When Ba3V2O8 (R-3m) is calculated with r²SCAN, the a-axis CTE at 300 K is 22.0 ppm/°C, the linear thermal expansion coefficient α$_b$ at 300 K is 22.0 ppm/°C and the lattice thermal expansion coefficient (1/c)(dc/dT) at 300 K is 2.1 ppm/°C.

When monoclinic Y$_2$(CN$_2$)$_3$ (C2/m, monoclinic) is calculated with r²SCAN, the a-axis CTE at 300 K is 15.3 ppm/°C, the linear thermal expansion coefficient α$_b$ at 300 K is 11.8 ppm/°C and the lattice thermal expansion coefficient (1/c)(dc/dT) at 300 K is -0.5 ppm/°C.

When orthorhombic Nb$_5$B$_6$ (Cmmm, orthorhombic) is calculated with r²SCAN, the a-axis CTE at 300 K is 4.1 ppm/°C, the linear thermal expansion coefficient α$_b$ at 300 K is 5.6 ppm/°C and the lattice thermal expansion coefficient (1/c)(dc/dT) at 300 K is 6.0 ppm/°C.

We ran r²SCAN on beta-TaON (P21/c) and found that its a-axis CTE at 300 K is 4.2 ppm/°C, its linear thermal expansion coefficient α$_b$ at 300 K is 4.0 ppm/°C and its lattice thermal expansion coefficient (1/c)(dc/dT) at 300 K is 4.5 ppm/°C.

Experiment gives CdSe (P63mc) a linear thermal expansion coefficient of 4.4 10⁻⁶/K (wurtzite, in the basal plane, 300 K) and a linear thermal expansion coefficient of 2.45 10⁻⁶/K (wurtzite, along c, 300 K). When wurtzite CdSe (P6$_3$mc, hexagonal) is calculated with r²SCAN+rVV10, the a-axis CTE at 300 K is 3.5 ppm/°C, the linear thermal expansion coefficient α$_b$ at 300 K is 3.5 ppm/°C and the lattice thermal expansion coefficient (1/c)(dc/dT) at 300 K is 2.6 ppm/°C.